Cd0.25Zn0.75GeP2 in I-42d, random alloy by HSE06 => calculated band gap with spin-orbit coupling 1.90 eV, calculated least direct gap 2.07 eV, calculated gap bowing 0.15 eV
monoclinic Hg3TeSe2 in Cc by HSE06 => calculated band gap with spin-orbit coupling 0.00 eV
orthorhombic TeSeBr in Cmcm by HSE06 => calculated band gap with spin-orbit coupling 0.00 eV
GaTe0.114Se0.886 in P63/mmc, random alloy by HSE06 => calculated band gap with spin-orbit coupling 1.78 eV, calculated gap bowing 0.27 eV
monoclinic YSb2 in C2/m by r2SCAN+rVV10 => calculated band gap with spin-orbit coupling 0.00 eV
monoclinic K2LaTh5O11N in P21/m by HSE06 => calculated band gap with spin-orbit coupling 3.82 eV, energy above competing phases 44 meV/atom
TiNbSn in P63/mmc by r2SCAN => calculated band gap with spin-orbit coupling 0.00 eV
rhombohedral Li4GaRh3O8 in R-3m by HSE06 => calculated band gap with spin-orbit coupling 3.37 eV
Pd5Pt2Au5 in C2/m by r2SCAN => calculated band gap with spin-orbit coupling 0.00 eV
orthorhombic CaCe2PdPt2Pb3 in Amm2 by r2SCAN => calculated band gap with spin-orbit coupling 0.00 eV
monoclinic CuRhTeO6 in C2/c by r2SCAN+U => calculated band gap with spin-orbit coupling 0.00 eV
orthorhombic HfTiN in Cmmm by r2SCAN => calculated band gap with spin-orbit coupling 0.00 eV
Mg0.255Hg0.745S in F-43m, disordered solid solution by HSE06 => calculated band gap with spin-orbit coupling 1.14 eV, calculated gap bowing 1.29 eV
orthorhombic Zr3PdPt2Ga2Al in Amm2 by r2SCAN => calculated band gap with spin-orbit coupling 0.00 eV
Yb8Tl3 in P-1 by r2SCAN => calculated band gap with spin-orbit coupling 0.00 eV
hexagonal YPt2Zn3 in P6/mmm by r2SCAN => calculated band gap with spin-orbit coupling 0.00 eV
tetragonal Zr4InBi2 in I-42d by r2SCAN => calculated band gap with spin-orbit coupling 0.00 eV
Sc5Ir2Au2 in Cmce by r2SCAN => calculated band gap with spin-orbit coupling 0.00 eV
rhombohedral SrIr12B6 in R-3m by r2SCAN => calculated band gap with spin-orbit coupling 0.00 eV
orthorhombic CuTiSn2S5 in Cmc21 by HSE06 => calculated band gap with spin-orbit coupling 0.00 eV
orthorhombic Sc7Pt2Se2 in Imm2 by r2SCAN => calculated band gap with spin-orbit coupling 0.00 eV
Cd15PbGe8Si8P32 in P2 by r2SCANh => calculated band gap with spin-orbit coupling 1.05 eV
orthorhombic PbBi7O8Cl8 in Pmm2 by HSE06+D3 => calculated band gap with spin-orbit coupling 1.49 eV, density 7.94 g/cm³, energy above competing phases 31 meV/atom